DFT results

| Crystal | Space group | Case | Method | 900 K Seebeck coefficient when doped to 1e+18 carriers per cubic centimeter [μV K⁻¹] | 900 K Seebeck coefficient when doped to 1e+19 carriers per cubic centimeter [μV K⁻¹] | 900 K Seebeck coefficient when doped to 1e+20 carriers per cubic centimeter [μV K⁻¹] | 900 K Seebeck coefficient when doped to 1e+21 carriers per cubic centimeter [μV K⁻¹] |
|---|---|---|---|---|---|---|---|
| monoclinic Y2O3 | C2/m | electrons | HSE06 + SOC | -668 | -470 | -277 | -116 |
| orthorhombic In₃(BF₄)F₂ | Cmcm | electrons in the conduction band | HSE06 + SOC | -689 | -491 | -295 | -121 |
| β-Li3TaO4 | C2/c | holes | HSE06 + SOC | 887 | 688 | 490 | 294 |
| hexagonal palladium silicide (Pd₂Si) | P-62m | hole carriers | HSE06 + SOC | 15 | 15 | 15 | 15 |